formula; space group; theory; result
Rb3OCl; #63; r2SCAN meta-GGA; volume of the unit cell (Z = 4) 607.2 Å³
Mn3Ga2Al; #65; r2SCAN meta-GGA; volume of the unit cell (Z = 2) 168.6 Å³
NiGeO3; #148; rigid-ion Morse (force field); "volume of the unit cell (hexagonal axes) 293.0 Å³; number of formula units Z 6"
TaHfCN; #160; PET-OMAD-S (machine-learned potential); "volume of the unit cell (hexagonal axes) 134.8 Å³; number of formula units Z 3; volume per atom 11.23 Å³"
villiaumite (NaF); -; r2SCAN meta-GGA; "volume of the unit cell 96.20 Å³; number of formula units Z 4"
NaPaO3; #161; r2SCAN+rVV10; volume of the unit cell (hexagonal axes, Z = 6) 436.8 Å³
LaPt2B; #180; r2SCAN meta-GGA; "volume of the unit cell (Z = 3) 213.0 Å³; volume per atom 17.75 Å³"
Zn5S3TeSe; #1; Stillinger-Weber (force field); volume of the unit cell (10 atoms) 222.5 Å³
VOF2; #43; r2SCAN meta-GGA; "volume of the unit cell 1062 Å³; number of atoms in the cell 64; volume per atom 16.59 Å³"
Fe4OF6; P-1; r2SCAN+U; "volume of the unit cell (Z = 2) 253.9 Å³; volume per atom 11.54 Å³"
Co2Pt5Ni5; #12; r2SCAN meta-GGA; "volume of the unit cell 306.6 Å³; number of atoms in the cell 24"
Sb2AsSe2; #12; r2SCAN+rVV10; volume of the unit cell (20 atoms) 540.8 Å³